{"formula": "α-aluminium fluoride", "case": "F monovacancy", "xc": "HSE06", "zero phonon line (hole capture at charge 0) [eV]": 7.46, "relaxation energy (hole capture at charge 0) [eV]": 2.84, "mean phonon energy (hole capture at charge 0) [meV]": 61, "lower bound on the Huang Rhys factor (hole capture at charge 0)": 46.4, "classical barrier to nonradiative capture (hole capture at charge 0) [eV]": 1.88, "emission peak if radiative (hole capture at charge 0) [eV]": 4.62}
{"formula": "C₁₂H₈CdI₂N₄O", "sg": "P2₁, monoclinic", "xc": "r2SCAN+rVV10", "bulk over shear modulus": 3.33, "longitudinal sound speed [km/s]": 2.73, "transverse sound speed [km/s]": 1.26, "mean sound speed [km/s]": 1.42, "Debye temperature [K]": 175, "minimum lattice thermal conductivity [W/(m K)]": 0.50}